According to r²SCAN+rVV10, the (001) surface of Ba3Pd2Sb4 (C2/m) (ending in Sb over Ba) has an average surface stress (fxx + fyy)/2 (positive in tension) of 0.7 N/m.

At the DFT (r2SCAN) level, orthorhombic AuBaFSe (1 1 1) (Cmme, #67) (terminated by a half layer of Au, with Se beneath) shows an average surface stress (fxx + fyy)/2 (positive in tension) of 0.6 N/m.

At the r²SCAN+U level, monoclinic Ge2MoO6 (1 1 0) (C2/c, #15) (Ge-terminated, with 3 O beneath) shows an average surface stress (fxx + fyy)/2 (positive in tension) of 0.7 N/m.

At the DFT (r2SCAN) level, cubic CrRh3 (1 1 1) (Pm-3m, #221) (CrRh3-terminated, with CrRh3 beneath) shows an average surface stress (fxx + fyy)/2 (positive in tension) of 1.9 N/m.

According to DFT (r2SCAN), monoclinic C5Hf6 (1 3 1) (C2/m, #12) (C5Hf6-terminated, with C5Hf6 beneath) has an average surface stress (fxx + fyy)/2 (positive in tension) of 2.9 N/m.

At the DFT (r2SCAN) level, tetragonal CaLaN2Rh2 (1 0 0) (P-4m2, #115) (terminated by a half layer of CaLaN, with Rh2N beneath) shows an average surface stress (fxx + fyy)/2 (positive in tension) of 1.0 N/m.

At the r²SCAN+rVV10 level, tetragonal BiLa2Pd2 (1 1 0) (P4/mbm, #127) (terminated by a half layer of Bi, with La beneath) shows an average surface stress (fxx + fyy)/2 (positive in tension) of 0.9 N/m.

At the DFT (r2SCAN) level, the (100) surface of Pt5ZnAs (P4/mmm) (ending in half a plane of Pt2Zn over Pt3As) shows an average surface stress (fxx + fyy)/2 (positive in tension) of 1.7 N/m.

At the DFT (r2SCAN) level, tetragonal Ba2O4Ta (1 0 3) (I4/mmm, #139) (terminated by a half layer of O, with O and Ba beneath) shows an average surface stress (fxx + fyy)/2 (positive in tension) of -0.4 N/m.

At the DFT (r2SCAN) level, orthorhombic C4TaTi3 (1 1 0) (Cmmm, #65) (terminated by a half layer of Ti, with 2 C beneath) shows an average surface stress (fxx + fyy)/2 (positive in tension) of -0.9 N/m.

According to DFT (r2SCAN), tetragonal In5IrPr (1 0 0) (P4/mmm, #123) (terminated by a half layer of In, with PrIrIn2 beneath) has an average surface stress (fxx + fyy)/2 (positive in tension) of 1.6 N/m.

According to DFT (r2SCAN), the (100) surface of FeB-type LaSi (Pnma) (ending in La over Si) has an average surface stress (fxx + fyy)/2 (positive in tension) of 1.5 N/m.

According to DFT (r2SCAN), orthorhombic AsS2Sc4 (1 3 0) (Cmcm, #63) (ScAs-terminated, with 2 Sc beneath) has an average surface stress (fxx + fyy)/2 (positive in tension) of 1.5 N/m.

At the r²SCAN+rVV10 level, orthorhombic CrO3 (0 1 0) (Ama2, #40) (O-terminated, with O beneath) shows an average surface stress (fxx + fyy)/2 (positive in tension) of 0.0 N/m.

According to DFT (r2SCAN), the (010) surface of TlFe2Se2 (Cmcm) (ending in Tl over Se) has an average surface stress (fxx + fyy)/2 (positive in tension) of 0.0 N/m.

At the r²SCAN+rVV10 level, the (11-21) surface of YbMg2Bi2 (P-3m1) (ending in Mg over Bi) shows an average surface stress (fxx + fyy)/2 (positive in tension) of 0.9 N/m.

At the DFT (r2SCAN) level, monoclinic GeHfPd (1 0 0) (P2_1/m, #11) (Hf-terminated, with Pd beneath) shows an average surface stress (fxx + fyy)/2 (positive in tension) of 0.0 N/m.

According to DFT (r2SCAN), monoclinic Ca2O5S (0 0 1) (C2/m, #12) (O-terminated, with OS beneath) has an average surface stress (fxx + fyy)/2 (positive in tension) of 0.6 N/m.

According to DFT (r2SCAN), trigonal As2YbZn2 (11-21) (P-3m1, #164) (Zn-terminated, with As beneath) has an average surface stress (fxx + fyy)/2 (positive in tension) of 2.1 N/m.

At the r²SCAN+rVV10 level, orthorhombic BeHg2Te3 (1 1 0) (Cmc2_1, #36) (Te-terminated, with HgBeTe beneath) shows an average surface stress (fxx + fyy)/2 (positive in tension) of 0.2 N/m.

According to DFT (r2SCAN), tetragonal La2MoO6 (1 1 2) (I4_1/acd, #142) (O-terminated, with 2 La beneath) has an average surface stress (fxx + fyy)/2 (positive in tension) of 0.0 N/m.

According to DFT (r2SCAN), the (010) surface of Ag3In2(PO4)3 (C2/c) (ending in half a plane of Ag4O4 over 2 O) has an average surface stress (fxx + fyy)/2 (positive in tension) of 0.8 N/m.

According to DFT (r2SCAN), tetragonal AgAlCd2O4 (1 0 1) (I-42m, #121) (terminated by a half layer of Ag, with O beneath) has an average surface stress (fxx + fyy)/2 (positive in tension) of -0.3 N/m.

According to r²SCAN+rVV10, the (001) surface of HgCdTe2 (P-4m2) (ending in half a plane of Hg over Te) has an average surface stress (fxx + fyy)/2 (positive in tension) of 0.2 N/m.